DFT results

| crystal | symmetry | case | theory | remark | formation energy [eV per atom] | experimental value |
|---|---|---|---|---|---|---|
| Na3PdH5 | P4/mbm, no. 127 | - | DFT-r2SCAN | - | -0.29 | - |
| ZnCd7SeTe7 | Pmm2 | - | DFT-PBEsol | - | -0.39 | - |
| Tb2Pd2Sn | P4/mbm, no. 127 | - | DFT-r2SCAN | - | -0.99 | - |
| La3Cu2In9 | Immm, no. 71 | - | DFT-r2SCAN | - | -0.46 | - |
| TlInTeO6 | P321, no. 150 | - | DFT-r2SCAN | - | -1.27 | - |
| Ca3BAsO3 | P63/mmc, no. 194 | - | DFT-PBEsol | - | -2.46 | - |
| Zr3Co2Ga3 | P-62m, no. 189 | - | DFT-r2SCAN | - | -0.51 | - |
| Cs4GeCl6 | R-3c | - | r²SCAN+rVV10 | - | -1.98 | - |
| Y3Pt2Si3 | Cmcm, no. 63 | - | MACE-MPA-0 (machine-learned potential) | - | -1.12 | - |
| Cu2HgO4 | I41/a, no. 88 | spin-restricted | r²SCAN+U | - | -0.54 | - |
| NaY(IO3)4 | Cc, no. 9 | - | r²SCAN+rVV10 | - | -1.10 | - |
| akimotoite (magnesium metasilicate) | R-3, no. 148 | - | DFT-r2SCAN | - | -2.96 | formation enthalpy = -1486.6 kJ/mol (ilmenite, 298 K) |
| Sc3SbS3 | Cm, no. 8 | - | rMS-RPBEl | doubtful: it includes the strain energy of another functional's geometry | -1.27 | - |
| CuMnBr4 | P2, no. 3 | - | r²SCAN+U+rVV10 | - | -0.79 | - |
| NbRh2Cu3Al2 | P3m1, no. 156 | - | DFT-r2SCAN | - | -0.30 | - |
| Pd3AgAu2O6 | P2/m, no. 10 | - | DFT-PBEsol | - | -0.27 | - |
| Be3HgTeS3 | R3m | - | MACE-MPA-0 (machine-learned potential) | - | -0.52 | - |
| C2H8CoMoN2O4 | P21/c, no. 14 | - | r²SCAN+rVV10 | - | -0.79 | - |
| Ag2Ti2VO6(PO4) | Pna21 | - | r²SCAN+rVV10 | - | -2.40 | - |
| Sr3EuHf4O12 | Pm | - | DFT-r2SCAN | - | -3.64 | - |
| CdI2-type vanadium dichloride | - | - | BLYP | it relaxed far from the starting structure | -1.30 | formation enthalpy = -110 kcal/mol (CdI2 type, 298 K) |
| YPa2C3 | I4/mmm, no. 139 | - | DFT-r2SCAN | - | -0.54 | - |
| V2IrC | R3m, no. 160 | - | DFT (LDA) | doubtful: it includes the strain energy of another functional's geometry | -0.56 | - |
| AgRu | P4/mmm, no. 123 | - | vdW-DF2 | - | 0.59 | - |
| Cs2CdS2 | Ibam, no. 72 | - | r²SCAN+rVV10 | - | -1.22 | - |
| SrAg3Al2 | P6/mmm, no. 191 | - | PBEsol+D3(BJ) | - | -0.24 | - |
| UNi4Sn | F-43m, no. 216 | - | DFT-r2SCAN | - | -0.22 | - |
| C13H13BrO3 | Cc, no. 9 | - | r²SCAN+rVV10 | - | -0.18 | - |
| UPS | P4/nmm, no. 129 | - | DFT-r2SCAN | - | -1.48 | - |
| CuAlSeS | Pmm2, no. 25 | - | r²SCAN+rVV10 | - | -0.83 | - |
| HfSnSi4O12 | C2/c, no. 15 | - | DFT-r2SCAN | - | -2.88 | - |
| LaFAt2 | R3m, no. 160 | - | rev-vdW-DF2 | - | -2.49 | - |